Simulation summary

PBEsol+DMFT gives TiV2S4Se2 [P-3m1] an electronic specific heat coefficient of 33.570 mJ/(mol K²).

PBEsol+DMFT gives Ti<sub>3</sub>SiC [Pm-3m] an electronic specific heat coefficient of 12.340 mJ/(mol K²).

PBEsol+DMFT predicts that Fe<sub>2</sub>BaPAs [I4mm] has an electronic specific heat coefficient of 9.645 mJ/(mol K²).

PBEsol+DMFT predicts that Fe3B [Pnma] (+2% biaxial strain in the (010) plane, other dimensions held) has an electronic specific heat coefficient of 56.44 mJ/(mol K²).

PBEsol+DMFT gives Pt5PdCo6 [Immm] (+0.8% biaxial strain in the (001) plane) an electronic specific heat coefficient of 261.4 mJ/(mol K²).

PBEsol+DMFT gives RhCuO3 [C2/m] an electronic specific heat coefficient of 16.610 mJ/(mol K²).

PBEsol+DMFT predicts that AgNiCo [I4mm] has an electronic specific heat coefficient of 102.69 mJ/(mol K²).

PBEsol+DMFT gives TiTaS3Se [P3m1] an electronic specific heat coefficient of 6.396 mJ/(mol K²).